Calculated properties

BEEF-vdW run on chalcostibite copper antimony disulphide [Pnma, orthorhombic] finished: cell volume V = 352.6 Å³, number of atoms in the cell = 16
DFT (PBE) run on La7Fe4Ni12 [I-42m, tetragonal] finished: unit cell volume (Z = 2) = 793.0 Å³
BEEF-vdW run on MgTiIrRh [F-43m, cubic] finished: cell volume V = 239.5 Å³, number of atoms in the cell = 16, volume per atom = 14.97 Å³
DFT (PBE) run on wurtzite InAs [P63mc] finished: volume of the unit cell (4 atoms) = 117.6 Å³, volume per atom = 29.41 Å³
DFT (PBEsol) run on MgCd3Pt4In4 [P-43m, cubic] finished: volume of the conventional unit cell = 254.4 Å³, number of formula units Z = 1, volume per atom = 21.20 Å³
r2SCAN meta-GGA run on Ti4CN3 [Pm-3m, cubic] finished: unit cell volume (Z = 1) = 76.99 Å³
r2SCAN meta-GGA run on CePdAs [P6_3/mmc, hexagonal] finished: cell volume V = 130.7 Å³, number of atoms in the cell = 6
r2SCAN+rVV10 run on AgIn3Sb2Te2 [P-4m2] finished: volume of the conventional unit cell = 272.6 Å³, number of formula units Z = 1